At the r²SCAN+rVV10 level, KYZn4P4 (P-3m1) shows a bulk modulus of 65 GPa. At the r²SCAN+rVV10 level, SrCaMgSbAs (Cmc21, No. 36) shows a bulk modulus of 42 GPa.